DFT results

formula & symmetry & method & remark & result & observed \\
\hline
Na3Mg(CO3)(PO4) & P21/m & r²SCAN & - & E above hull 0.0 meV atom⁻¹; crystal binding energy relative to isolated atoms 5.10 eV atom⁻¹; D$_{calc}$ 2.77 g cm⁻³ & density 2.72 g/cm³ (bradleyite, 293 K) \\
Cs3 Li1 Pa3 Se8 & R-3m & r2SCAN+rVV10 & - & E above hull 70 meV atom⁻¹; crystal binding energy relative to isolated atoms 4.67 eV atom⁻¹; D$_{calc}$ 5.55 g cm⁻³; formation energy with SOC -1.589 eV atom⁻¹ & - \\
Ni1 O4 Se1 & Pmn2$_1$ & r2SCAN+U & - & E above hull 56 meV atom⁻¹; D$_{calc}$ 4.89 g cm⁻³ & Ni1 O4 Se1 (NiSO4 type, Cmcm): density 4.808 g/cm³ (298 K, X-ray density, X-ray powder diffraction) \\
O2 Pt1 Rb3 & Pnnm & r2SCAN+rVV10 & - & E above hull 0.0 meV atom⁻¹; crystal binding energy relative to isolated atoms 3.45 eV atom⁻¹; D$_{calc}$ 5.48 g cm⁻³; formation energy with SOC -1.059 eV atom⁻¹ & - \\
K3 La2 Np1 S6 & C2/m & r2SCAN+rVV10 & - & E above hull 1 meV atom⁻¹; crystal binding energy relative to isolated atoms 5.00 eV atom⁻¹; D$_{calc}$ 4.05 g cm⁻³ & - \\
Na2CrF8 & C2/m & r²SCAN & - & E above hull 25 meV atom⁻¹; crystal binding energy relative to isolated atoms 3.58 eV atom⁻¹; D$_{calc}$ 2.89 g cm⁻³ & - \\
F7 Ge1 Yb1 & P2$_1$ & r²SCAN & - & E above hull 0.0 meV atom⁻¹; crystal binding energy relative to isolated atoms 4.65 eV atom⁻¹; D$_{calc}$ 5.37 g cm⁻³; formation energy with SOC -3.328 eV atom⁻¹ & - \\
Ba2 O6 Pb1 Th1 & P2$_1$/c & r²SCAN & - & E above hull 22 meV atom⁻¹; crystal binding energy relative to isolated atoms 5.78 eV atom⁻¹; D$_{calc}$ 7.90 g cm⁻³; formation energy with SOC -2.765 eV atom⁻¹ & - \\
Ni4 Sb4 Ti1 Zr2 & I-42m & r²SCAN & - & E above hull 13 meV atom⁻¹; crystal binding energy relative to isolated atoms 4.76 eV atom⁻¹; D$_{calc}$ 7.36 g cm⁻³; formation energy with SOC -0.682 eV atom⁻¹ & - \\
F1 K5 O16 Pr4 Si4 & I-4 & r²SCAN & 4f levels left out & E above hull 0.0 meV atom⁻¹; D$_{calc}$ 4.48 g cm⁻³ & - \\
C$_3$H$_7$O$_5$P & P2$_1$/c & r2SCAN+rVV10 & - & E above hull 93 meV atom⁻¹; crystal binding energy relative to isolated atoms 4.55 eV atom⁻¹; D$_{calc}$ 1.80 g cm⁻³ & - \\
Ca2 Ge3 O8 & C2/m & r²SCAN & - & E above hull 18 meV atom⁻¹; crystal binding energy relative to isolated atoms 5.33 eV atom⁻¹; D$_{calc}$ 4.68 g cm⁻³ & - \\
K3NiPd2O6 & C2/m & r2SCAN+U & - & E above hull 57 meV atom⁻¹; D$_{calc}$ 5.24 g cm⁻³ & - \\
KCd4P3 & R-3m & r²SCAN & - & E above hull 0.0 meV atom⁻¹; crystal binding energy relative to isolated atoms 2.22 eV atom⁻¹; D$_{calc}$ 4.92 g cm⁻³ & - \\
Al1 Cr4 Li1 Te8 & F-43m & r2SCAN+rVV10 & - & E above hull 12 meV atom⁻¹; crystal binding energy relative to isolated atoms 3.43 eV atom⁻¹; D$_{calc}$ 5.64 g cm⁻³; formation energy with SOC -0.541 eV atom⁻¹ & - \\
Cr1 K1 S1 Se1 & R3m & r²SCAN & - & E above hull 7 meV atom⁻¹; crystal binding energy relative to isolated atoms 3.64 eV atom⁻¹; D$_{calc}$ 3.83 g cm⁻³ & - \\
Co(VO)$_2$(PO$_4$)$_2$·4H$_2$O & P-1 & r2SCAN+U & - & E above hull 0.0 meV atom⁻¹; D$_{calc}$ 2.89 g cm⁻³ & - \\
Np4 O12 Sr1 & C2/m & r2SCAN+U & - & E above hull 74 meV atom⁻¹; D$_{calc}$ 6.98 g cm⁻³ & - \\
Cl8 Os1 Rb3 & P6$_3$mc & r2SCAN+rVV10 & - & E above hull 41 meV atom⁻¹; crystal binding energy relative to isolated atoms 3.30 eV atom⁻¹; D$_{calc}$ 3.52 g cm⁻³; formation energy with SOC -1.504 eV atom⁻¹ & - \\
Ag2MnFe2(PO4)3 & C2/c & r2SCAN+U & - & E above hull 4 meV atom⁻¹; D$_{calc}$ 4.88 g cm⁻³ & - \\
Co3S4 & C2/m & r²SCAN & - & E above hull 65 meV atom⁻¹; crystal binding energy relative to isolated atoms 4.19 eV atom⁻¹; D$_{calc}$ 4.97 g cm⁻³ & Co3S4 (linnaeite, Fd-3m): density 4.8 g/cm³ \\
Cs1 Ga1 Te2 & C2/c & r2SCAN+rVV10 & - & E above hull 0.0 meV atom⁻¹; crystal binding energy relative to isolated atoms 3.10 eV atom⁻¹; D$_{calc}$ 4.88 g cm⁻³; formation energy with SOC -0.890 eV atom⁻¹ & - \\
In2 O8 Pa1 V1 & Cmmm & r²SCAN & - & E above hull 97 meV atom⁻¹; crystal binding energy relative to isolated atoms 5.77 eV atom⁻¹; D$_{calc}$ 7.03 g cm⁻³; formation energy with SOC -2.560 eV atom⁻¹ & - \\
Cs3Te2S & P-62m & r2SCAN+rVV10 & - & E above hull 41 meV atom⁻¹; crystal binding energy relative to isolated atoms 2.82 eV atom⁻¹; D$_{calc}$ 3.99 g cm⁻³; formation energy with SOC -1.080 eV atom⁻¹ & - \\